At the DFT-r2SCAN level, ThFe2SiC (Cmcm) shows an E_form of -0.43 eV/atom. At the optPBE-vdW level, a B substitutional on C (site 2 of 2) in β-niobium hemicarbide (No. 162) (sublattice concentration 1/9) shows a ΔE_sub of 0.93 eV. According to PET-OMat-S (machine-learned potential), KCaBr3 (Cmcm) has a lowest zone-center optical phonon frequency (negative if imaginary) of 36.15 cm^-1. According to DFT-r2SCAN, Rh3CuZn4 (No. 139) (remark: metallic, and in good metals electrons carry most of the heat) has a Pugh's ratio B/G of 2.46, a longitudinal sound velocity of 5.24 km/s, a speed of sound (transverse waves) of 2.69 km/s, a Debye velocity of 3.01 km/s, a Debye temp. of 381 K and a lower limit of lattice thermal conductivity of 1.1 W/(m·K). At the DFT-PBEsol level, chalcopyrite magnesium silicon arsenide (No. 122) (remark: doubtful) shows a static k value of 12.5. According to DFT-r2SCAN, Mg3Pt2Sn2 (No. 194) has an Im ε_inter at ħω = 0.5 eV of 51, an Im ε_inter at ħω = 0.75 eV of 38, an Im ε_inter at ħω = 1 eV of 31, an Im ε_inter at ħω = 1.25 eV of 25, an Im ε_inter at ħω = 1.5 eV of 33 and an Im ε_inter at ħω = 2 eV of 18. According to DFT-r2SCAN, Hf2Ni (No. 12) has a density of states at the Fermi level with spin-orbit coupling of 0.86 per eV per atom and a cohesive energy per atom with spin-orbit coupling (SOC) of 5.85 eV/atom. According to r2SCAN+rVV10, Y4SnTe4 (No. 12) has a C11 of 68.5 GPa, a C12 of 29.7 GPa, a C13 of 19.9 GPa, a C22 of 83.0 GPa, a C23 of 14.8 GPa and a C33 of 97.7 GPa. According to DFT-HSE06, AgCu3 (No. 123) has a DOS within ~0.4 eV of EF of 0.230 states/eV per atom. At the r2SCAN+rVV10 level, KZn2TlSb2 (No. 164) shows an E_form of -0.27 eV/atom. At the DFT-r2SCAN level, the P-C pair (P(Ge)–C(Si)) in zinc blende SiGe (No. 216) (chemically ordered alloy) (remark: C_Si–P_Ge(+1) can rearrange into a lower defect; C_Si–P_Ge(0) can rearrange into a lower defect) shows a (+1/0) thermodynamic transition level above the valence band edge of 0.29 eV. At the DFT-r2SCAN level, NiAu2Te2 (No. 72) shows a Vzz at the Ni nucleus of -2.68 ×10²¹ V/m², an electric field gradient asymmetry η at the nickel nucleus of 0.07, an absolute value of eQV_zz/h at the nickel nucleus of 10.5 MHz, a max. NQR freq. (Ni) of 5.25 MHz and a Vzz at the Te nucleus of -6.51 ×10²¹ V/m². At the r2SCAN+SOC level, TiCoAs (No. 62) (remark: The undoped crystal's own electrons and holes change the coefficient by 10 μV/K or more up to 10²¹ per cm³ at 300 K, up to 10²¹ at 600 K and up to 10²¹ at 900 K, and the second set's often at heavier doping and lower temperature too. Those values, of which some even have their sign reversed, hang on the overlap, and on giving electrons and holes the same relaxation time. r2SCAN can close a real gap. HSE06 gives these bands no gap) shows a ratio of electrical conductivity to relaxation time at room temperature without doping of 18 ×10¹⁸ per Ω m s, a ratio of electrical conductivity to relaxation time at 600 K without doping of 25 ×10¹⁸ per Ω m s and a ratio of electrical conductivity to relaxation time at 900 K without doping of 32 ×10¹⁸ per Ω m s. At the DFT-r2SCAN level, TiTa2B6 (No. 191) shows an average net Bader charge per Ti atom of 1.49 e, an average net Bader charge per Ta atom of 1.54 e and an average net Bader charge per B atom of -0.76 e. According to r2SCAN+SOC, Sc12Fe6Zn (No. 204) has an orbital magnetic moment of iron with spins along the a axis of 0.037 Bohr magnetons. At the r2SCAN+rVV10 level, Sm(NO3)3·6H2O (No. 2) shows a distance between the nearest hydrogen and oxygen atoms of 0.97 Å, a distance between the nearest nitrogen and oxygen atoms of 1.22 Å and a distance between the nearest samarium and oxygen atoms of 2.36 Å. According to DFT-r2SCAN, Y2O2(CO3) (Ama2) has a C11 of 285 GPa, a C12 of 93.6 GPa, a C13 of 103 GPa, a C22 of 183 GPa, a C23 of 109 GPa and a C33 of 184 GPa. At the r2SCAN+rVV10 level, Sc7SbSe5 (No. 63) (remark: the magnetic order is undecided) shows a net magnetization of 0.07 μB/atom. According to r2SCAN+rVV10, the In2Sn (11-1) surface (No. 12) has a specific surface energy of 0.50 J m-2. According to DFT-r2SCAN, Co3Ni4Pd (No. 12) has a C46 of -11.6 GPa. According to DFT-r2SCAN, Heusler LuNi2Sn (No. 225) has a color coordinate L* of 76, a CIELAB red-green coordinate a* of 6, a color parameter b* of 12 and a chroma C* of 13. According to r2SCAN with HSE06 band edges, a Ni substitutional on Hf in tetragonal strontium hafnium oxide (No. 140) (remark: further charges may be stable; The perfect crystal gains by a distortion that a defect or a carrier set off in another calculation, so it is probably unstable at 0 K, and these numbers are for the undistorted form) has a (-2/-3) thermodynamic transition level above the valence band edge of 5.72 eV. At the HSE12s level, the Zr5Ru4Ni (110) surface (No. 123) (thickness t = 6.8 Å) shows a computed Eg of 0.00 eV. At the DFT-r2SCAN level, La2(SO4)3 (C2/c) shows a C44 of 15.8 GPa, a C55 of 31.0 GPa, a C66 of 22.8 GPa, a C15 of 3.7 GPa, a C25 of 5.8 GPa and a C35 of -10.1 GPa. At the r2SCAN+rVV10 level, C6H14ClEuN10O7 (No. 2) shows a net magnetization of 0.00 μB/atom. At the r2SCAN+rVV10 with HSE06 band edges level, V on W's site in WOF4 (I4) (in the growth that favours it most) shows a formation energy at the VBM for charge state 0 of 2.37 eV and a formation energy at the VBM for charge state -1 of 4.85 eV. At the DFT-r2SCAN level, MgSi5 (No. 157) shows a net magnetization of 0.00 μB/atom. At the DFT-HSE06 level, a Sn substitutional on In in InGa2As3 (No. 9) shows a (+1/0) thermodynamic transition level above the valence band edge of 1.01 eV and a (+1/0) thermodynamic transition level below the conduction band edge of 0.00 eV. At the r2SCAN+rVV10 level, amorphous Al52Zr20Si19Mg9 oxide (remark: a learned potential made the glass) shows a vibrational specific heat (harmonic, T = 100 K) of 0.215 J/g·K, a vibrational specific heat (harmonic, T = 150 K) of 0.360 J/g·K, a vibrational specific heat (harmonic, T = 200 K) of 0.483 J/g·K, a vibrational specific heat (harmonic, T = 250 K) of 0.583 J/g·K, a vibrational specific heat (harmonic, T = 300 K) of 0.661 J/g·K and a vibrational specific heat (harmonic, T = 400 K) of 0.770 J/g·K. According to DFT-r2SCAN, Be2TeSe (I-42d) (remark: signs depend on the cell's orientation) has a second-harmonic generation coefficient d14 of -4.64 pm/V. According to DFT-r2SCAN, NaAgPbF6 (No. 102) has an energy spacing of the two uppermost valence bands of 0.00 eV. At the r2SCAN+SOC level, C12H6O4·2H2O (No. 2) shows a spin-orbit-induced spin splitting in the valence band of 0.00 meV, a valence-band spin-splitting coefficient α of 0.00 eV Å, a spin-splitting energy ΔE (CB) of 0.00 meV and a linear spin-splitting coefficient of the conduction band of 0.00 eV Å.